DFT results

- Mg14 Ni1 O16 Zn1 (P4/mmm, #123): r²SCAN+U elastic constant (C11) 311 GPa, elastic constant (C12) 102 GPa, elastic constant (C13) 100 GPa, elastic constant (C33) 312 GPa, elastic constant (C44) 147 GPa, elastic constant (C66) 148 GPa
- ordered Hg$_{0.2}$Cd$_{0.8}$O (I4/m, #87): r2SCAN elastic constant (C16) -3.0 GPa
- C1 La4 S1 Te2 (P2/m, #10): r²SCAN+rVV10 elastic constant (C44) 56.5 GPa, elastic constant (C55) 54.0 GPa, elastic constant (C66) 42.0 GPa, elastic constant (C15) -19.0 GPa, elastic constant (C25) 20.6 GPa, elastic constant (C35) -0.6 GPa
- C13H17BCl2N2 (Cc): r²SCAN+rVV10 elastic constant (C46) -1.2 GPa
- Ca1 O12 Sn4 Sr3 (Pm, #6): r2SCAN elastic constant (C11) 268 GPa, elastic constant (C12) 112 GPa, elastic constant (C13) 113 GPa, elastic constant (C22) 277 GPa, elastic constant (C23) 101 GPa, elastic constant (C33) 270 GPa
- Bi4 Pt1 Rh3 (P2/m, #10): r2SCAN elastic constant (C46) -0.8 GPa
- NaBC6H3F5 (P21): r²SCAN+rVV10 elastic constant (C11) 30.5 GPa, elastic constant (C12) 16.1 GPa, elastic constant (C13) 15.6 GPa, elastic constant (C22) 25.2 GPa, elastic constant (C23) 16.0 GPa, elastic constant (C33) 25.1 GPa
- B2 C1 Ca1 Pt2 (I4/mmm, #139): r2SCAN elastic constant (C11) 265 GPa, elastic constant (C12) 161 GPa, elastic constant (C13) 138 GPa, elastic constant (C33) 311 GPa, elastic constant (C44) 58.8 GPa, elastic constant (C66) 150 GPa
- Ca2 Mo1 O6 Sr1 (P2$_1$/c, #14): r2SCAN elastic constant (C46) -2.3 GPa
- Rh2AuSi4 (R-3m): r2SCAN elastic constant (C11) 189 GPa, elastic constant (C12) 158 GPa, elastic constant (C13) 103 GPa, elastic constant (C33) 355 GPa, elastic constant (C44) 32.7 GPa, elastic constant (C14) 3.4 GPa
- C14H28MnN6O4S2 (P-1): r²SCAN+rVV10 elastic constant (C45) -4.9 GPa, elastic constant (C46) -2.1 GPa, elastic constant (C56) -1.1 GPa
- Zn2 Zr13 (P$\bar{1}$, #2): r2SCAN elastic constant (C11) 148 GPa, elastic constant (C12) 61.9 GPa, elastic constant (C13) 79.9 GPa, elastic constant (C22) 151 GPa, elastic constant (C23) 69.8 GPa, elastic constant (C33) 148 GPa
- Ga1 Ge1 Zr1 (Cmcm, #63): r2SCAN elastic constant (C11) 205 GPa, elastic constant (C12) 61.3 GPa, elastic constant (C13) 110 GPa, elastic constant (C22) 157 GPa, elastic constant (C23) 59.3 GPa, elastic constant (C33) 214 GPa
- C$_{22}$H$_{24}$N$_4$NiO$_8$ (P$\bar{1}$, #2): r²SCAN+rVV10 elastic constant (C44) 21.0 GPa, elastic constant (C55) 4.5 GPa, elastic constant (C66) 4.2 GPa, elastic constant (C14) 2.8 GPa, elastic constant (C15) -1.7 GPa, elastic constant (C16) -3.0 GPa
- Cu1 La1 Mg1 Si2 (I$\bar{4}$m2, #119): r2SCAN elastic constant (C11) 155 GPa, elastic constant (C12) 50.9 GPa, elastic constant (C13) 55.3 GPa, elastic constant (C33) 138 GPa, elastic constant (C44) 64.7 GPa, elastic constant (C66) 56.3 GPa
- Hf3 N1 (P6$_3$22, #182): r2SCAN elastic constant (C11) 272 GPa, elastic constant (C12) 118 GPa, elastic constant (C13) 94.1 GPa, elastic constant (C33) 315 GPa, elastic constant (C44) 84.2 GPa